First-principles data

RhCoAl2 [P4/mmm]
functional: PET-OMat-S (machine-learned potential)
unit cell volume (Z = 1): 50.61 Å³

TlAlGeSiO6 [I41/a]
functional: r2SCAN meta-GGA
unit cell volume (Z = 16): 2478 Å³
volume per atom: 15.49 Å³

Hg2FI [I4mm]
functional: DFT (PBEsol)
unit cell volume: 232.1 Å³
number of formula units Z: 2
volume per atom: 29.02 Å³

Y2GeI2 [P-3m1]
functional: r²SCAN+rVV10
unit cell volume (Z = 1): 163.0 Å³
volume per atom: 32.59 Å³

MnAlSn [Pnma]
functional: HSE06 hybrid DFT
unit cell volume (Z = 4): 181.1 Å³
volume per atom: 15.09 Å³

2H-tungsten diselenide
functional: vdW-DF-C09
unit cell volume (Z = 2): 122.0 Å³
volume per atom: 20.33 Å³

Pb6CdSnSe8 [P2/m]
functional: DFT (PBEsol)
unit cell volume: 435.2 Å³
number of formula units Z: 1

CuAgGaBO4 [I-4]
functional: DFT (PBEsol)
unit cell volume: 164.9 Å³
number of formula units Z: 2
volume per atom: 10.30 Å³

Zr5Ge3 [P63/mcm]
functional: PET-OMat (a learned potential that was trained on PBE), at its own relaxed structure and not DFT's
unit cell volume (16 atoms): 319.5 Å³
volume per atom: 19.97 Å³

SrYPd6 [P4/mmm]
functional: r2SCAN meta-GGA
unit cell volume: 143.3 Å³
number of atoms in the cell: 8

Sr4Sb2O [I4mm]
functional: PET-OMat-S+D3(BJ) (machine-learned potential)
unit cell volume: 419.5 Å³
number of formula units Z: 2

ZrSn3S8 [R-3m]
functional: PET-OMAD-S (machine-learned potential)
unit cell volume (hexagonal axes): 827.1 Å³
number of formula units Z: 3

Ba2SrO3 [Immm]
functional: SCAN+rVV10
unit cell volume: 235.8 Å³
number of formula units Z: 2
volume per atom: 19.65 Å³

ScNiCu [I4mm]
functional: r2SCAN meta-GGA
unit cell volume (6 atoms): 85.50 Å³

orthorhombic tungsten monoboride
functional: PET-MAD-S 1.6 (machine-learned potential)
unit cell volume: 82.79 Å³
number of formula units Z: 4

L10 FePt [P4/mmm]
functional: EAM (force field)
unit cell volume (2 atoms): 25.69 Å³

BaGa4O7 [Pmn21]
functional: SevenNet-l3i5 (machine-learned potential)
unit cell volume: 362.3 Å³
number of atoms in the cell: 24

LaFe3O6 [P3m1]
functional: MACE-MPA-0 (machine-learned potential)
remark: not the ground state; doubtful: it relaxed to a cell whose proportions differ from the given one's by over 8%
unit cell volume (10 atoms): 130.0 Å³

PaFe2 [Fd-3m]
functional: r2SCAN meta-GGA
unit cell volume (Z = 8): 373.0 Å³

VFe3N [Pm-3m]
functional: DFT (PBEsol)
remark: doubtful
unit cell volume (5 atoms): 50.90 Å³

MgCu2SiSe4 [I-42m]
functional: DFT (PBEsol)
unit cell volume: 347.0 Å³
number of formula units Z: 2

W5Re2 [C2/m]
functional: PET-OMat-S (machine-learned potential)
unit cell volume: 222.2 Å³
number of atoms in the cell: 14

Ga3NAs2 [Cm]
functional: DFT (PBE)
unit cell volume: 459.3 Å³
number of formula units Z: 4

calcium molybdate (CaMoO4) [I41/a]
functional: PET-OMat-S+D3(BJ) (machine-learned potential)
unit cell volume: 312.7 Å³
number of formula units Z: 4